Formula, Symmetry, Case, Functional, Surface energy σ [J m⁻²]
MgAl2SiP4, "Pmn2_1, No. 31", (120) face, r2SCAN, 0.9
NiPb, "P4/nmm, No. 129", "(001) face, without spin polarization", r2SCAN, 0.2
Cu4Au2Be2Te3, "P-4m2, No. 115", (114) face, r2SCAN, 0.5